Computed values

Q: What does PBEsol give for C1 N2 Ta3 V3 in P3m1?
A: The frequency of the lowest Γ-point optical mode (negative values denote imaginary frequencies) is 60.74 cm^-1, the ρ$_{ab}$ (phonon-limited, 300 K) is 23.31 uOhm cm, the ρ$_c$ (phonon-limited, 300 K) is 21.30 uOhm cm, the electron-phonon coupling strength λ is 0.361 and the 300 K electron mean free path is 5.864 nm.

Q: What does PET-OMat-S (machine-learned potential) give for Ag$_2$InSnSb$_2$ (silver indium tin antimonide) in R3m?
A: The frequency of the lowest Γ-point optical mode (negative values denote imaginary frequencies) is 26.60 cm^-1.

Q: What does LDA give for CdHg3Se2Te2 in Cmm2?
A: The frequency of the lowest Γ-point optical mode (negative values denote imaginary frequencies) is 20.45 cm^-1.

Task: estimate the PBEsol result for Li2BaCrO4 in I-42m.
Answer: frequency of the lowest Γ-point optical mode (negative values denote imaginary frequencies) 135.4 cm^-1

Task: estimate the PBEsol result for intermetallic Pd$_2$AuIn$_4$ in C2/m (strained +1.5% in shear between [010] and [001]) (remark: doubtful: the k-mesh, or the interpolation on it, may be too coarse).
Answer: frequency of the lowest Γ-point optical mode (negative values denote imaginary frequencies) 65.27 cm^-1

Q: What does HSEsol give for GaBP2 in P3m1?
A: The frequency of the lowest Γ-point optical mode (negative values denote imaginary frequencies) is 72.37 cm^-1.

Task: estimate the PET-OMat-S (machine-learned potential) result for Fe2Mn7 in P-62m.
Answer: frequency of the lowest Γ-point optical mode (negative values denote imaginary frequencies) 87.49 cm^-1

Task: estimate the MACE-MPA-0+D3(BJ) (machine-learned potential) result for C$_2$H$_6$N$_{10}$S$_2$ in P$\bar{1}$.
Answer: frequency of the lowest Γ-point optical mode (negative values denote imaginary frequencies) 80.50 cm^-1

Q: What does HSE03+SOC give for Au1 K5 O2 S1 in P4/mmm?
A: The frequency of the lowest Γ-point optical mode (negative values denote imaginary frequencies) is 50.95 cm^-1.

Q: What does PET-OMAD-S+D3(BJ) (machine-learned potential) give for Ge1 Se4 Sn1 in C2/m ((100) plane strained biaxially by +1.5%) (remark: doubtful: it relaxed to a cell whose proportions differ from the given one's by over 8%)?
A: The frequency of the lowest Γ-point optical mode (negative values denote imaginary frequencies) is 64.38 cm^-1.

Task: estimate the PBEsol result for C2 Se1 Sn1 Zr4 in P$\bar{6}$m2.
Answer: frequency of the lowest Γ-point optical mode (negative values denote imaginary frequencies) 75.93 cm^-1, ρ$_{ab}$ (phonon-limited, 300 K) 22.08 uOhm cm, electron-phonon coupling strength λ 0.369 and 300 K electron mean free path 7.605 nm

Q: What does HSE06 give for Na2TlCl3 in Immm?
A: The frequency of the lowest Γ-point optical mode (negative values denote imaginary frequencies) is -31.87 cm^-1.

Task: estimate the r²SCAN+rVV10 result for beta-KrF$_2$.
Answer: frequency of the lowest Γ-point optical mode (negative values denote imaginary frequencies) 32.27 cm^-1

Q: What does MACE-MPA-0 (machine-learned potential) give for intermetallic Mg$_3$Pt$_2$In in P4/mmm?
A: The frequency of the lowest Γ-point optical mode (negative values denote imaginary frequencies) is 51.29 cm^-1.

Q: What does MACE-MPA-0+D3(BJ) (machine-learned potential) give for HgPtCl$_6$ (mercury platinum chloride) in C2/m (uniaxial strain ε = -1.5% along [001])?
A: The frequency of the lowest Γ-point optical mode (negative values denote imaginary frequencies) is 24.01 cm^-1.

Q: What does Tersoff (force field) give for 4H-SiC?
A: The frequency of the lowest Γ-point optical mode (negative values denote imaginary frequencies) is 215.6 cm^-1.

Task: estimate the rVV10 result for S4 Se2 Ti3 in C2/m (P = 2 GPa).
Answer: frequency of the lowest Γ-point optical mode (negative values denote imaginary frequencies) 106.9 cm^-1

Task: estimate the r²SCAN result for B3 C1 Nb2 Zr4 in C2.
Answer: frequency of the lowest Γ-point optical mode (negative values denote imaginary frequencies) 133.8 cm^-1

Q: What does HSE06 give for MgAg2SnS4 in P-42m (-3% biaxial strain in the (001) plane)?
A: The frequency of the lowest Γ-point optical mode (negative values denote imaginary frequencies) is 36.53 cm^-1.

Q: What does SevenNet-0 (machine-learned potential) give for TiTaV$_2$Ge$_2$ (titanium tantalum vanadium germanide) in P4mm?
A: The frequency of the lowest Γ-point optical mode (negative values denote imaginary frequencies) is 89.21 cm^-1.

Q: What does HSE06 give for La2 Si2 Te1 in R$\bar{3}$m?
A: The frequency of the lowest Γ-point optical mode (negative values denote imaginary frequencies) is 97.98 cm^-1.

Q: What does PBEsol give for SrInAgSe$_3$ (strontium indium silver selenide) in Cmcm?
A: The frequency of the lowest Γ-point optical mode (negative values denote imaginary frequencies) is 11.28 cm^-1.

Q: What does PET-OMAD-S (machine-learned potential) give for Cd2GeSiAs4 in I-4?
A: The frequency of the lowest Γ-point optical mode (negative values denote imaginary frequencies) is 42.00 cm^-1.

Task: estimate the r²SCAN result for Si4GeSn3 in Cmm2 (+4.5% biaxial strain in the (001) plane, other dimensions held).
Answer: frequency of the lowest Γ-point optical mode (negative values denote imaginary frequencies) 69.04 cm^-1

Q: What does r²SCAN give for Sn2GePb5 in R3m?
A: The frequency of the lowest Γ-point optical mode (negative values denote imaginary frequencies) is 16.36 cm^-1.

Q: What does PBEsol give for Li$_2$MgThTe$_4$ (lithium magnesium thorium telluride) in P2/m?
A: The frequency of the lowest Γ-point optical mode (negative values denote imaginary frequencies) is 42.15 cm^-1.

Task: estimate the PBEsol result for B-type Lu$_2$O$_3$.
Answer: frequency of the lowest Γ-point optical mode (negative values denote imaginary frequencies) 63.51 cm^-1

Task: estimate the PBEsol result for La2YHf in Pmmm.
Answer: frequency of the lowest Γ-point optical mode (negative values denote imaginary frequencies) 55.13 cm^-1

Task: estimate the HSE06 result for MgCd$_3$O$_4$ (magnesium cadmium oxide) in P$\bar{4}$3m.
Answer: frequency of the lowest Γ-point optical mode (negative values denote imaginary frequencies) 86.86 cm^-1

Task: estimate the PET-OMat-S (machine-learned potential) result for intermetallic Cd$_3$TiRh$_4$ in P4/mmm.
Answer: frequency of the lowest Γ-point optical mode (negative values denote imaginary frequencies) 63.72 cm^-1

Q: What does optB88-vdW give for Li$_3$LaSb$_2$ (lithium lanthanum antimonide) in P$\bar{3}$m1?
A: The frequency of the lowest Γ-point optical mode (negative values denote imaginary frequencies) is 87.95 cm^-1.

Task: estimate the PBEsol result for Ge in P4$_3$2$_1$2 ((001) plane strained biaxially by +3%).
Answer: frequency of the lowest Γ-point optical mode (negative values denote imaginary frequencies) 51.31 cm^-1